Task: estimate the SevenNet-l3i5 (machine-learned potential) result for the yttrium gallium aluminum oxide Y2GaAlO6 (No. 187).
Answer: volume of the conventional unit cell 124.5 Å³ and number of atoms in the cell 10